Calculated properties

r²SCAN run on BaRu₆O₁₂ (P4/n) finished: shear modulus μ = 51.7 GPa, elastic modulus (E) = 139 GPa
r²SCAN run on Ca2MgPd3Si4 (P-4m2) finished: shear modulus μ = 34.1 GPa, elastic modulus (E) = 91.8 GPa, Poisson coefficient = 0.34, crystal density = 4.92 g/cm3, bulk modulus = 97.9 GPa, A^U = 0.13
r²SCAN run on La₂YO₄ (Fd-3m) finished: shear modulus μ = 29 GPa, elastic modulus (E) = 81 GPa
r²SCAN run on Sr₃Mg₂Ag₇ (R-3m) finished: shear modulus μ = 16.5 GPa, elastic modulus (E) = 44.8 GPa, Poisson coefficient = 0.35, crystal density = 6.31 g/cm3, bulk modulus = 51.1 GPa, A^U = 0.37
r²SCAN run on Zn₂SiO₄-II finished: shear modulus μ = 46.7 GPa, elastic modulus (E) = 127 GPa
r²SCAN+rVV10 run on CaB₂C₆ (Amm2) finished: shear modulus μ = 85 GPa, elastic modulus (E) = 213 GPa
r²SCAN run on ScAlSi₂ (I-4m2) finished: shear modulus μ = 56.0 GPa, elastic modulus (E) = 142 GPa, Poisson coefficient = 0.27, crystal density = 3.38 g/cm3, bulk modulus = 99.8 GPa, A^U = 0.93
r²SCAN run on ScCoAl₂ (Cmcm) finished: shear modulus μ = 59.3 GPa, elastic modulus (E) = 152 GPa, Poisson coefficient = 0.28, crystal density = 4.17 g/cm3, bulk modulus = 113 GPa, A^U = 0.82
r²SCAN+rVV10 run on La₃GaSe₆ (Cmc2₁) finished: shear modulus μ = 21.3 GPa, elastic modulus (E) = 56.3 GPa, Poisson coefficient = 0.32, crystal density = 5.46 g/cm3, bulk modulus = 52.8 GPa, A^U = 0.24
r²SCAN run on Ca₂N₂Se (P-1) finished: shear modulus μ = 32.8 GPa, elastic modulus (E) = 83.1 GPa, Poisson coefficient = 0.27, crystal density = 3.35 g/cm3, bulk modulus = 58.1 GPa, A^U = 1.1
r²SCAN run on Ti₃NiIr₂In₂Ga (Amm2) finished: shear modulus μ = 80.9 GPa, elastic modulus (E) = 209 GPa, Poisson coefficient = 0.29, crystal density = 10.3 g/cm3, bulk modulus = 167 GPa, A^U = 0.10
r²SCAN+U run on MnZr(AsO₄)₂ (I-4m2) finished: shear modulus μ = 68.1 GPa, elastic modulus (E) = 179 GPa, Poisson coefficient = 0.31, crystal density = 4.97 g/cm3, bulk modulus = 155 GPa, A^U = 1.0